Task: estimate the r²SCAN+D3(BJ) result for monoclinic InSbSeTe₂ (#12).
Answer: mean bond length between the In site and its 6 nearest neighbours 2.890 Å